DFT results

Q: What does r2SCAN+rVV10 with HSE06 band edges give for CaBr2(010) covered by KSmS2(0001) (remark: 4f levels left out)?
A: The band offset VBM(KSmS2) − VBM(CaBr2) is 5.18 eV and the band offset CBM(KSmS2) − CBM(CaBr2) is 2.39 eV.

Task: estimate the r2SCAN+rVV10 result for SrGaAlTe4 (P4/nbm).
Answer: average on-site force constant of Sr 44 N/m, average on-site force constant of Ga 128 N/m, average on-site force constant of Al 131 N/m and average on-site force constant of Te 97 N/m

As measured, WO3 (P21/c) has a formation enthalpy of -201.45 kcal/mol (298 K, yellow form).
Task: estimate the r²SCAN result for WO3 (Fd-3m).
Answer: formation energy -2.26 eV per atom

Task: estimate the r²SCAN result for CuPN2 (I-42d).
Answer: formation energy -0.27 eV per atom

Task: estimate the r²SCAN result for Cu4Te2SeS (I-42m).
Answer: L* (CIELAB colour) 87, a* (CIELAB colour) -5, CIE b* 72 and metric chroma C*_ab 72

Q: What does r2SCAN with spin–orbit coupling give for electrons in ReGaSi (P4/nmm) (remark: The undoped crystal's own electrons and holes change the coefficient by 10 μV/K or more up to 10¹⁸ per cm³ at 300 K, up to 10¹⁹ at 600 K and up to 10²⁰ at 900 K, and the second set's often at heavier doping and lower temperature too. Those values hang on the gap, and on giving electrons and holes the same relaxation time. HSE06 gives these bands a gap of 0.63 eV)?
A: The Seebeck coefficient α for a doping density of 1e+18/cm³ at 900 K is -1 uV/K, the Seebeck coefficient α for a doping density of 1e+19/cm³ at 900 K is -51 uV/K, the Seebeck coefficient α for a doping density of 1e+20/cm³ at 900 K is -255 uV/K and the Seebeck coefficient α for a doping density of 1e+21/cm³ at 900 K is -137 uV/K.

Task: estimate the HSE result for neutral He at an interstitial site (He_i) in TlMnAlF6 (P312) (27-atom cell).
Answer: computed widest band gap in the vicinity of the Fermi level 5.463 eV, computed occupied-unoccupied gap 5.463 eV, total spin moment per cell 15 μB and maximum atom-resolved spin moment 4.475 μB

Q: What does GGA-PBEsol give for InSbO3 (R3m) (at 6 GPa)?
A: The lowest ω_opt(Γ) (< 0 if imaginary) is 121.0 cm⁻¹, the mean clamped-ion dielectric constant is 4.710, the static refractive index n(0) averaged over directions is 2.170 and the birefringence (n_e − n_o) is -0.101.

Task: estimate the r2SCAN+U result for BaCe2O4 (Pnma).
Answer: bulk elastic modulus 97 GPa

Task: estimate the HSE06 with spin–orbit coupling result for RuBi4I2 (I4/m).
Answer: undoped Seebeck coefficient at 600 K in the density-of-states scattering model -684 uV/K and undoped Seebeck coefficient at 900 K in the density-of-states scattering model -478 uV/K

Q: What does r2SCAN+rVV10 give for Tl5AgBr2Cl4 (Amm2)?
A: The centroid of the occupied Br 4p PDOS (E_VBM = 0) is -1.80 eV, the 3p-projected electron count per Cl site in the occupied bands is 5.5 and the centroid of the occupied Cl 3p PDOS (E_VBM = 0) is -2.62 eV.

Task: estimate the r²SCAN result for CsSrRhO3 (C2/m).
Answer: Cs-site V_zz -12.8 ×10²¹ V/m², EFG asymmetry parameter η at the Cs site 0.38, size of the Cs NMR quadrupolar coupling C_Q 1.06 MHz, highest Cs NQR frequency 0.224 MHz, Sr-site V_zz 2.74 ×10²¹ V/m² and EFG asymmetry parameter η at the Sr site 0.53

Task: estimate the r²SCAN result for CsSrMnCrN4 (P2_1).
Answer: magnetic moment 0.00 μB per atom

Q: What does r2SCAN with HSE06 band edges give for a Co dopant on a Mg site (Co_Mg) in CuMg2GaS4 (I-42m) (in the growth that favours it most) (remark: further charges may be stable)?
A: The E_f(q = +3, E_F = E_VBM) is 0.62 eV, the E_f(q = 0, E_F = E_VBM) is -0.08 eV and the E_f(q = -1, E_F = E_VBM) is 2.41 eV.

Task: estimate the r²SCAN result for RbNaRuO4 (P2_1/m).
Answer: Rb-site V_zz -4.29 ×10²¹ V/m², EFG asymmetry parameter η at the Rb site 0.20, size of the Rb NMR quadrupolar coupling C_Q 13.8 MHz, highest Rb NQR frequency 6.97 MHz, Na-site V_zz 0.52 ×10²¹ V/m² and EFG asymmetry parameter η at the Na site 0.85

Task: estimate the PBEsol+DMFT result for W3Mo4 (Fmm2) (-0.8% uniaxial strain along [001]).
Answer: largest long-lived d-shell local moment in the paramagnetic state 0.087 μB, instantaneous d-shell moment (maximum over sites) 1.750 μB and quasiparticle mass enhancement 1.065